Computed values

At the r2SCAN level, La2TiPt4Sn3 (P-4m2, No. 115) shows an electronic density of states at the Fermi level N(EF) of 0.60 per eV per atom. At the PBEsol+DMFT at 600 K with a fixed double counting, paramagnetic level, Mg12Co3Ru5 (R3, No. 146) (double counting: fixed, bands: pbesol, kelvin: 600) shows a paramagnetic DMFT band gap of 0.0 eV, a mass enhancement m*/m from DFT+DMFT of 1.50, a DMFT Sommerfeld coefficient Cel/T per formula unit of 100.7 mJ/(mol K²), a largest PM-state long-lived site magnetic moment along one axis calculated with DMFT of 0.60 μB and a largest equal-time local moment along one axis in DMFT of 1.50 μB. At the r2SCAN level, GdLu3S6 (P21/m, No. 11) (at 600 K) shows an a-axis lattice thermal conductivity of a single 100 nm grain of 0.96 W/(m K), a lattice contribution to the thermal conductivity along b within one grain of size 100 nm of 1.8 W/(m K) and a lattice thermal conductivity κL of an individual 100 nm crystallite along the c axis of 1.2 W/(m K). At the HSE06 level, BaTe (P63/mmc, No. 194) shows a calculated E_gap of 2.45 eV. At the r2SCAN with the gap of HSE06, with independent particles level, ordered In0.25Al0.75As (P-43m, No. 215) shows a thin-film extinction coefficient (k) at λ = 365 nm of 0.86 and a 365 nm refractive index (RI) of the film of 4.07. According to r2SCAN, Ca2Ag7In12 (P-6, No. 174) has an orbital-resolved DOS at EF for Ca 3d (eV⁻¹ per Ca atom) of 0.30, an orbital-resolved DOS at EF for Ag 4d (eV⁻¹ per Ag atom) of 0.052, an orbital-resolved DOS at EF for In 5s (eV⁻¹ per In atom) of 0.11 and an orbital-resolved DOS at EF for In 5p (eV⁻¹ per In atom) of 0.38. At the r2SCAN level, MgZrPt2Sb2 (I-42d, No. 122) shows an E_above_hull of 0.0 meV atom⁻¹, an E_coh of 4.98 eV atom⁻¹, a crystal density of 9.71 g/cm³ and a heat of formation with spin-orbit effects included of -0.984 eV atom⁻¹. According to r2SCAN+rVV10, the P6/mmm NdGa2 (0001)/P21 HfZrO4 (001) [ferroelectric hafnia (100)] interface has a smallest cross-interface atomic separation of 2.23 angstrom and an interface dipole potential of -0.359 eV. According to r2SCAN, Sc2ZrB6 (P6/mmm) has a rigidity modulus of 217 GPa, a Young's modulus of 485 GPa, a lateral contraction ratio ν of 0.12, a crystal density of 4.48 g/cm³, a B of 211 GPa and a universal anisotropic index of 0.08. According to LDA, a neutral H interstitial in W2TiMoS8 (Pmm2) (24-atom cell) has an electronic DOS in a window of about ±0.4 eV centered on the Fermi energy of 0.216 states/eV per atom. According to r2SCAN+rVV10, SiP (P63/mmc, No. 194) has an incompressibility of 42 GPa. According to r2SCAN, Li2Zr3Ta2C4N2 (R-3m) has a crystal density of 8.24 g/cm³, an E_coh of 6.91 eV atom⁻¹ and a N(EF) of 0.19 per eV per atom. At the r2SCAN level, ordered Pt2Ge0.5Si0.5 (P4/mmm, No. 123) shows an average Bader charge of Pt of -0.62 e, an average Bader charge of Ge of 0.83 e and an average Bader charge of Si of 1.63 e. At the r2SCAN level, NaPdNp2S4 (Cmcm, No. 63) shows a calculated fundamental gap including spin–orbit effects of 0.00 eV. At the r2SCAN + spin-orbit coupling level, o-LiMnO2 shows a magnetic anisotropy constant K of 2.75 MJ/m³ and a magnetocrystalline energy of 0.63 meV per magnetic atom. According to HSE06+D3(BJ), Ti4GeSe10 (P-3m1) has a calculated E_gap of 0.00 eV. According to r2SCAN, Mg6AgAu (P-6m2, No. 187) has an orbital-resolved DOS at EF for Ag 4d (eV⁻¹ per Ag atom) of 0.023 and an orbital-resolved DOS at EF for Au 5d (eV⁻¹ per Au atom) of 0.037. At the r2SCAN+rVV10 level, BaSrTe4 (P4/nbm) shows an EFG Vzz (Ba) of -1.06 ×10²¹ V/m², a barium electric field gradient (EFG) asymmetry parameter of 0.00, an absolute value of eQV_zz/h at the barium nucleus of 6.05 MHz, a highest pure quadrupole resonance frequency of barium of 3.03 MHz, an EFG Vzz (Sr) of 0.46 ×10²¹ V/m² and a strontium electric field gradient (EFG) asymmetry parameter of 0.00. At the r2SCAN level, Sr3Y2UN6 (C2/m, No. 12) shows an EFG Vzz (Y) of 5.94 ×10²¹ V/m², an yttrium electric field gradient (EFG) asymmetry parameter of 0.00, an EFG Vzz (U) of 22.2 ×10²¹ V/m² and a uranium electric field gradient (EFG) asymmetry parameter of 0.00. According to r2SCAN+rVV10, BaZnOTe (P3m1, No. 156) has a nearest-neighbour Zn–O distance of 1.89 angstrom, a nearest-neighbour Ba–O distance of 2.57 angstrom and a nearest-neighbour Zn–Te distance of 2.68 angstrom. According to PBEsol, HfNi2Si2 (I4/mmm) has a crystal density of 8.83 g/cm³ and a N(EF) of 0.49 per eV per atom. At the r2SCAN+rVV10 level, the Pmmn Ag3Sn (100)/F-43m AlP (110) interface shows a smallest cross-interface atomic separation of 2.49 angstrom and an interface dipole potential of -0.33 eV. According to r2SCAN, Sr2PdHfO6 (P21/c, No. 14) has an EFG Vzz (Sr) of -3.73 ×10²¹ V/m², a strontium electric field gradient (EFG) asymmetry parameter of 0.66, an absolute value of eQV_zz/h at the strontium nucleus of 27.5 MHz, a highest pure quadrupole resonance frequency of strontium of 4.42 MHz, an EFG Vzz (Hf) of 1.38 ×10²¹ V/m² and a hafnium electric field gradient (EFG) asymmetry parameter of 0.68. According to vdW-DF3-opt2, CsTa2RuTe2Se (P21/m, No. 11) has a cell volume per atom of 28.0 Å³/atom. According to rSCAN, Co2GaGe (Fm-3m, No. 225) (remark: doubtful: it includes the strain energy of another functional's geometry) has an E_f of -0.09 eV atom⁻¹. At the r2SCAN level, Ag2Sn (I4/mmm, No. 139) shows a Drude plasma energy ħΩ_p of 7.57 eV, a vF,rms of 11.9 ×10⁵ m/s, an electrical resistivity times electron MFP of 10.7 ×10⁻¹⁶ Ω m², a minimum plasma energy ħω_p of 6.29 eV, a largest principal plasma frequency of 8.13 eV and a ρλ product along the best axis of 9.41 ×10⁻¹⁶ Ω m². According to r2SCAN+rVV10, the P3221 SiO2 (10-10)/P63mc AlN (10-10) interface, coincidence cell 2 has a smallest cross-interface atomic separation of 1.73 angstrom. According to r2SCAN+rVV10, SiAlON glass (28.9 at.% Si, 5.9 at.% Al, 61.9 at.% O and 3.3 at.% N) (remark: a learned potential made the glass) has a harmonic specific heat at 500 K of 0.976 J g⁻¹ K⁻¹ and a harmonic specific heat at 600 K of 1.04 J g⁻¹ K⁻¹. At the HSE06 + spin-orbit coupling level, electrons in BaY2S4 (Pnma) shows a maximum power factor divided by relaxation time at room temperature of 3.6 ×10¹⁰ W/(m K² s), a maximum power factor divided by relaxation time at 600 K of 10 ×10¹⁰ W/(m K² s) and a maximum power factor divided by relaxation time at 900 K of 17 ×10¹⁰ W/(m K² s). According to r2SCAN + spin-orbit coupling, holes in Cs2PdC2 (P-3m1) has a maximum power factor divided by relaxation time at room temperature of 46 ×10¹⁰ W/(m K² s), a maximum power factor divided by relaxation time at 600 K of 86 ×10¹⁰ W/(m K² s) and a maximum power factor divided by relaxation time at 900 K of 120 ×10¹⁰ W/(m K² s). According to r2SCAN, from the Fermi surface, SrMgPt (Pnma, No. 62) has a mean free-carrier plasma frequency ωpl of 3.73 eV. At the r2SCAN+rVV10 level, InTeCl (P21/c) shows an average Bader charge of In of 1.07 e, an average Bader charge of Te of -0.42 e and an average Bader charge of Cl of -0.65 e.